Computed values

BiTaO4 [Pnna]
functional: r²SCANh, of the electrons alone, at long wavelengths
birefringence: 0.054
RI: 2.247

intermetallic IrAl₄ [Cmmm]
functional: G0W0 from r²SCAN
excited-electron lifetime at 2 eV from one-shot GW: 15.1 fs
mean free path for inelastic scattering of 2 eV electrons at the G0W0 level: 10.2 nm
mean free path for inelastic scattering of 5 eV electrons at the G0W0 level: 2.6 nm
G0W0 quasiparticle lifetime of holes 2 eV below the Fermi level: 9.9 fs
G0W0 hole inelastic mean free path at 2 eV: 5.7 nm